Calculated properties

hexagonal YPd3Ga2 (#194) by r2SCAN -> N(EF) 0.39 per eV per atom
Rb3U3GeSe8 (R-3m) by r2SCAN+rVV10 -> N(EF) 0.27 per eV per atom
cubic Sc3SbTe3 (#214) by r2SCAN+rVV10 -> N(EF) 0.059 per eV per atom
Sr2Ag2Al (Fdd2) by r2SCAN -> N(EF) 0.77 per eV per atom